DFT results

| Crystal | Space group | System | Theory | Remark | Result |
|---|---|---|---|---|---|
| CdSnZn | P6₃mc, No. 186 | - | AM05 | - | ΔHf 0.10 eV/atom |
| Al₆Fe₆La | Immm, No. 71 | - | DFT (r2SCAN) | - | single-crystal elastic constant C11 260 GPa; single-crystal elastic constant C12 38.0 GPa; single-crystal elastic constant C13 73.9 GPa; single-crystal elastic constant C22 257 GPa; single-crystal elastic constant C23 9.1 GPa; single-crystal elastic constant C33 251 GPa |
| Fe₂ILiO₆ | R3, No. 146 | - | hybrid DFT (HSE06) | - | ρ_calc 4.930 g/cm³; mean nearest-neighbor separation 1.933 Å; lattice parameter a 5.359 Å; unit cell dimension c 13.87 Å; average nearest-neighbor distance at the 6-coordinate Fe site 2.049 Å |
| ordered Hf₀.₅Zr₀.₅Ni₃ | P6₃/mmc, No. 194 | - | DFT (r2SCAN) | - | unscreened plasma frequency 2.46 eV; √⟨v_F²⟩ 4.22 ×10⁵ m/s; ρ0λ product 39.2 ×10⁻¹⁶ Ω m²; smallest intraband plasma frequency 2.37 eV; maximum plasma frequency 2.63 eV; ρλ product along the best axis 29.3 ×10⁻¹⁶ Ω m² |
| 3C-germanium carbide | - | - | DFT-PBEsol | - | CBM effective mass 0.32 m_0 |
| Mg5PtAg4 | P4/mmm | - | DFT (r2SCAN) | metallic, and in good metals electrons carry most of the heat | bulk/shear modulus ratio 2.62; longitudinal sound velocity 4.08 km/s; transverse elastic wave velocity vt 2.05 km/s; average elastic wave velocity vm 2.30 km/s; TD 264 K; κL,min 0.67 W/(m K) |
| CrPd5Bi | P4/mmm | - | DFT (r2SCAN) | - | ΔHf -0.18 eV/atom |
| Mn4FePtNi4 | P4mm | - | MACE-MPA-0 (machine-learned potential) | - | ΔHf -0.04 eV/atom |
| Ga₆Mn₆Y | Imm2, No. 44 | - | DFT (r2SCAN) | - | Mn–Mn nearest-neighbor distance 2.54 Å; minimum manganese–gallium bond distance d_min 2.61 Å; Ga–Ga nearest-neighbor distance 2.65 Å; minimum yttrium–gallium bond distance d_min 2.96 Å |
| Ca₂Ga₇Zn | P4̄m2, No. 115 | - | DFT (r2SCAN) | - | ρ_calc 5.41 g/cm³ |
| AsBaSi | P6̄m2, No. 187 | - | AM05 | - | ΔHf -0.54 eV/atom |
| In₃Pd₂PtZr₃(112̄0) | P6̄2m, No. 189 | outermost layer In, subsurface 2 Zr | DFT (r2SCAN) | - | E_vac − EF 3.95 eV |
| Cl₈Cu₂NaZr | P1̄, No. 2 | - | r2SCAN+U+rVV10 | - | magnetic moment per atom 0.08 μB per atom |
| Bi₂GeSe₄ | R3m, No. 160 | mobile electrons | HSE06 + spin-orbit coupling | - | thermoelectric power at 300 K and a carrier density of 1e+18 cm⁻³ 46 uV/K; thermoelectric power at 300 K and a carrier density of 1e+19 cm⁻³ -58 uV/K; thermoelectric power at 300 K and a carrier density of 1e+20 cm⁻³ -81 uV/K; thermoelectric power at 300 K and a carrier density of 1e+21 cm⁻³ -43 uV/K |
| Hf₂Ni₂Zr₃ | C2/m, No. 12 | - | DFT (r2SCAN) | - | ε″ (interband, 3 eV) 13; ε″ (interband, 5 eV) 8.7 |
| AuLaPdSn | P6₃mc, No. 186 | - | DFT (r2SCAN) | - | real dielectric function ε1(633 nm) 0.31; imaginary part of the dielectric function at 633 nm 12 |
| SrAlSiN3 | P21 | - | DFT (r2SCAN) | - | RI for light linearly polarised in the direction θ = 31° (from z), φ = 0° (from x) 2.100; index of refraction for b-polarized light 2.134; RI for light linearly polarised in the direction θ = 59° (from z), φ = 180° (from x) 2.169 |
| nickel (Ni) | Pm3̄n, No. 223 | - | PBEsol+DMFT | - | largest persistent d-electron local moment in the paramagnet 0.382 μ_B; largest instantaneous d-electron local moment 1.041 μ_B; ratio of the quasiparticle effective mass to the band mass 2.510 |
| Br₄CaPb | P2/m, No. 10 | - | r2SCAN+rVV10 | - | minimum calcium–bromine bond distance d_min 2.90 Å; minimum lead–bromine bond distance d_min 3.03 Å |
| Bi₂CrSe₄ | C2/m, No. 12 | - | r2SCAN+rVV10 | - | electron occupation of the 6s subshell per bismuth atom 1.9; occupied Bi 6s band center relative to the Fermi level -11.47 eV; electron occupation of the 6p subshell per bismuth atom 2.3; electron occupation of the 3d subshell per chromium atom 4.8; occupied Cr 3d band center relative to the Fermi level -2.27 eV; electron occupation of the 4p subshell per selenium atom 4.6 |
| NiO₆PaSr₂ | C2/m, No. 12 | - | r2SCAN+U shifted to the HSE06 gap | - | refractive index extrapolated to infinite wavelength 2.23; ε∞ 4.99; real refractive index (589 nm) 2.49; long-wavelength Δn 0.291; birefringence (λ = 589 nm) 0.538; photon energy hν at the 1 per micron onset of direct absorption 2.07 eV |
| SrAgAuZn | R3m | - | DFT (r2SCAN) | - | Fermi-level DOS projected onto Sr 4d orbitals (per eV per Sr atom) 0.47; Fermi-level DOS projected onto Ag 4d orbitals (per eV per Ag atom) 0.031; Fermi-level DOS projected onto Au 5d orbitals (per eV per Au atom) 0.052; Fermi-level DOS projected onto Zn 3d orbitals (per eV per Zn atom) 0.005 |
| Fr₃Lu₂S₆Y | C2/m, No. 12 | external pressure of 1 GPa | PET-MAD-S 1.6 (machine-learned potential) | - | mean atomic volume 28.6 Å³/atom |
| C₂H₈Cl₂CoN₄S₂ | Cc, No. 9 | - | r2SCAN+rVV10 | - | single-crystal elastic constant C44 5.8 GPa; single-crystal elastic constant C55 8.9 GPa; single-crystal elastic constant C66 7.9 GPa; single-crystal elastic constant C15 3.7 GPa; single-crystal elastic constant C25 -0.8 GPa; single-crystal elastic constant C35 3.7 GPa |